Crystal & Symmetry & Functional & Result \\
\hline
Mn2PAs & P-6m2, no. 187 & PBE & unit cell volume (4 atoms) 57.59 Å³; volume per atom 14.40 Å³ \\
ScAu5 & P-62m, no. 189 & HISS & volume of the conventional unit cell (6 atoms) 107.2 Å³ \\
SnTaNbO6 & Cm & HSE06 & volume of the conventional unit cell (Z = 2) 271.1 Å³; volume per atom 15.06 Å³ \\
BeS & P4_2/mnm, no. 136 & HSE06 & volume of the unit cell (Z = 4) 119.6 Å³ \\
TlInBr2 & Pmmn, no. 59 & optB86b-vdW & unit-cell volume 261.4 Å³; number of formula units Z 2 \\
Ba5Nd3F19 & R3m, no. 160 & r2SCAN & volume of the conventional unit cell (hexagonal axes, 81 atoms) 1302 Å³ \\
Hf6VSb2 & P-62m, no. 189 & r2SCAN & volume of the unit cell (9 atoms) 189.8 Å³ \\
CsTcO(OH)F2 & Pnma, no. 62 & HSE06 & unit-cell volume 403.5 Å³; number of formula units Z 4 \\
1T-HfS2 & - & rVV10 & unit cell volume 68.15 Å³; number of formula units Z 1 \\
Pd5Ag2S & I4mm, no. 107 & r2SCAN & volume of the unit cell (Z = 2) 256.1 Å³ \\
CsAg2SbTe4 & I-42m, no. 121 & LDA & cell volume (Z = 2) 563.4 Å³; volume per atom 35.21 Å³ \\
ZnCd2Se3 & Cc & r2SCAN & unit cell volume 639.0 Å³; number of atoms in the cell 24 \\